Calculations on Co₈Ga₄Mn₃Ti (space group Pm-3m, no. 221) with SevenNet-0 (machine-learned potential) yield a unit cell volume of 189.8 Å³, a number of atoms in the cell of 16 and a volume per atom of 11.86 Å³.
With r2SCAN+U+rVV10, we obtain for Mn(O₂)(SO₄)·4H₂O (space group C2/c, no. 15) a unit cell volume (80 atoms) of 730.4 Å³ and a volume per atom of 9.130 Å³.
With r2SCAN+rVV10, we obtain for CrSe₄V (space group P2/m, no. 10) a unit cell volume of 123.1 Å³ and a number of atoms in the cell of 6.
Calculations on As₄Nb₃Ta (space group Cm, no. 8) with r2SCAN meta-GGA yield a unit cell volume of 280.6 Å³ and a number of formula units Z of 2.
Calculations on Au₂PdZn₂ (space group R-3m, no. 166) with DFT (PBEsol) yield a unit cell volume (hexagonal axes) of 226.6 Å³ and a number of formula units Z of 3.
With PET-OMAD-S (machine-learned potential), we obtain for MoN₄Nb₂Zr (space group P-6m2, no. 187) a unit cell volume (Z = 1) of 84.46 Å³.
Calculations on Bi₂CsLiMg₃Se (space group Aem2, no. 39) with r2SCAN+rVV10 yield a unit cell volume (Z = 4) of 979.5 Å³ and a volume per atom of 30.61 Å³.
Calculations on FeMn₄ (space group I4/m, no. 87) with MEAM (force field) (remark: doubtful: it relaxed to a cell whose proportions differ from the given one's by over 8%) yield a unit cell volume of 122.9 Å³, a number of atoms in the cell of 10 and a volume per atom of 12.29 Å³.
Calculations on AcNaSe₂ (space group I4₁/amd, no. 141) with r2SCAN+rVV10 yield a unit cell volume (16 atoms) of 484.3 Å³ and a volume per atom of 30.27 Å³.
Calculations on Hf₂P₂PdRu (space group Fdd2, no. 43) with HSE06 hybrid DFT yield a unit cell volume of 833.6 Å³ and a number of atoms in the cell of 48.
Calculations on ZnGa2S2TeSe (space group P1) with DFT (PBEsol) yield a unit cell volume (Z = 1) of 165.7 Å³.
Calculations on ReS₄W (space group P-6m2, no. 187) with PBE+D3(BJ) yield a unit cell volume of 103.1 Å³ and a number of formula units Z of 1.